DFT results

* AgAl in Cmmm: EAM (force field) (remark: doubtful: it relaxed to a cell whose proportions differ from the given one's by over 8%) volume of the unit cell (4 atoms) 69.38 Å³, volume per atom 17.35 Å³
* PdSO3 in C2/m, #12: r2SCAN+rVV10 cell volume V (20 atoms) 281.6 Å³, volume per atom 14.08 Å³
* Pd2Ta3 in I4/mmm, #139: HSE06 cell volume V 166.9 Å³, number of atoms in the cell 10
* Sn2Au2CuMn3 in Amm2, #38: PET-OMat-S (machine-learned potential) unit cell volume (Z = 2) 272.2 Å³